formula & space group & case & method & remark & result \\
\hline
Os3Al & Fm-3m & - & PBEsol & without LO-TO splitting & highest Γ-point phonon frequency 305 cm^-1 \\
CsTlNiF6 & Imma & - & r2SCAN+U & - & absolute local spin moment on Ni including SOC 1.73 μ_B \\
BaZn2F6 & P-31m & (11-20) surface, ending in 2 F over F & r2SCAN & - & surface formation energy 0.55 J m-2 \\
amorphous Si55Li33Y12 oxide & - & - & r2SCAN+rVV10 & a learned potential made the glass & specific heat capacity in the harmonic approximation at 100 K 0.279 J g⁻¹ K⁻¹; specific heat capacity in the harmonic approximation at 150 K 0.441 J g⁻¹ K⁻¹; specific heat capacity in the harmonic approximation at 200 K 0.573 J g⁻¹ K⁻¹; specific heat capacity in the harmonic approximation at 250 K 0.679 J g⁻¹ K⁻¹; specific heat capacity in the harmonic approximation at room temperature 0.765 J g⁻¹ K⁻¹; specific heat capacity in the harmonic approximation at 400 K 0.889 J g⁻¹ K⁻¹ \\
Zr2MnPd & P4/mmm & - & r2SCAN & - & width of the hyperbolic frequency range 0.00 eV; average imaginary part of the interband relative permittivity (800–2500 nm) 33 \\
Mg3HgSe4 (210) surface & P-43m & top layer half a layer of Mg, then Se, Mg (out of MgHg) and Se and, on the other side, top layer Hg (out of MgHg), then Se, half a layer of Mg and Se & r2SCAN+rVV10 & - & average surface energy 0.61 J m-2; filled surface-state level above Ev 0.32 eV; mean tensile surface stress averaged over in-plane directions -0.1 N/m \\
KInO2 & R-3m & at the lattice parameters of KLuO2 & PBEsol & - & lowest zone-center optical phonon frequency (negative if imaginary) 102.4 cm^-1; ε∞ (isotropic average) 3.993; n_avg (long-wavelength limit, mean over directions) 1.998; Δn (ne − no) -0.204 \\
MAX-phase Ti2AlN & - & shear strain of +2.25% between the [0001] and [11-20] directions & PBEsol+DMFT & - & largest local d moment surviving at long times in the paramagnet 0.060 μ_B; maximum short-time (τ = 0) d-shell moment 1.552 μ_B; quasiparticle mass enhancement 1.163 \\
Cu15Al4Ge & P4/mmm & - & r2SCAN & - & intraband plasma frequency 7.49 eV; Fermi velocity vF (rms) 9.66 ×10⁵ m/s; ρ·λ 8.77 ×10⁻¹⁶ Ω m²; smallest principal plasma frequency 6.90 eV; maximum plasma frequency 7.76 eV; electrical resistivity times electron mean free path (ρ·λ) for transport along the best axis 8.22 ×10⁻¹⁶ Ω m² \\
Ca2ZnSn3 & P6_3/mmc & - & r2SCAN & metallic, and in good metals electrons carry most of the heat & ratio of bulk to shear moduli (K/G) 1.58; P-wave velocity VP 3.99 km s⁻¹; transverse elastic wave velocity vt 2.34 km s⁻¹; mean sound speed 2.59 km s⁻¹; θD 256 K; minimum lattice thermal conductivity 0.53 W m-1 K-1 \\
MnPtS4 & C2/m & - & PBEsol+SOC & - & largest on-site spin moment 2.930 μ_B; largest absolute orbital contribution to an atom's magnetic moment 0.008 μ_B \\
Sr4CuTi3O12 & Im-3m & - & r2SCAN & - & absorptive part of the interband relative permittivity at 3 eV 0.47; absorptive part of the interband relative permittivity at 5 eV 4.6 \\
Ba5SnTe6 & C2/m & F_{Te}, 8j site at (0.24, 0.34, 0.74), most favorable growth conditions for the defect & r2SCAN+rVV10 with HSE06 band edges & - & formation energy E_f of the defect with charge +1 for a Fermi level at the top of the valence band 0.26 eV; formation energy E_f of the defect with charge 0 for a Fermi level at the top of the valence band 2.21 eV; formation energy E_f of the defect with charge -1 for a Fermi level at the top of the valence band 4.35 eV \\
Cr2Zn & I4/mmm & - & LDA & not the ground state; doubtful & lowest zone-center optical phonon frequency (negative if imaginary) 83.08 cm^-1 \\
ScTiW4 & F-43m & - & r2SCAN & - & lowest zone-center optical phonon frequency (negative if imaginary) 127.8 cm^-1 \\
AgInTeSe & Cc & Ag_{In}, defect formation energy minimized over growth conditions & r2SCAN+rVV10 with HSE06 band edges & further charges may be stable & formation energy E_f of the defect with charge 0 for a Fermi level at the top of the valence band 1.41 eV; formation energy E_f of the defect with charge -1 for a Fermi level at the top of the valence band 1.52 eV; formation energy E_f of the defect with charge -2 for a Fermi level at the top of the valence band 2.38 eV \\